Within AM05, tetragonal RbNaLiNiO2 (space group I-4m2) (remark: another spin order may be lower) is found to have a magnetic moment of 1.00 μB/formula unit.
tetragonal Mn3Ag2Zn5 (space group P4/mmm) was studied in rSCAN (remark: another spin order may be lower), where its magnetic moment equals 9.64 μB/formula unit.
Within vdW-DF-cx, tetragonal LuBi2O4Br (space group P4/mmm) is found to have a magnetic moment of 0.00 μB/formula unit.
Li5MgSnSb (space group R3m) was studied in r2SCAN+rVV10, where its magnetic moment equals 0.00 μB/formula unit.
Within r2SCAN, monoclinic NaUVO6 (space group P21/c) is found to have a magnetic moment of 0.00 μB/formula unit.
Within r2SCAN, tetragonal RuCu4Ni4 (space group I4/mmm) (remark: another spin order may be lower) is found to have a magnetic moment of 4.45 μB/formula unit.
Within PBE, monoclinic PbGeS3 (space group P21/c) is found to have a magnetic moment of 0.00 μB/formula unit.
tetragonal CrMnPt14 (space group P4/mmm) was studied in r2SCAN, where its magnetic moment equals 2.21 μB/formula unit.
UAl2 (space group Fd-3m) was studied in optB88-vdW (remark: other calculations of this phase find no net moment), where its magnetic moment equals 2.21 μB/formula unit.
monoclinic Li2ZnMo2O5 (space group Cm) was studied in r2SCAN+U, where its magnetic moment equals 0.00 μB/formula unit.
Dy6InS4 (space group Cmcm) was studied in r2SCAN (remark: 4f moments left out), where its magnetic moment equals 0.00 μB/formula unit.
AgSb (space group Pmma) was studied in r2SCAN+rVV10, where its magnetic moment equals 0.00 μB/formula unit.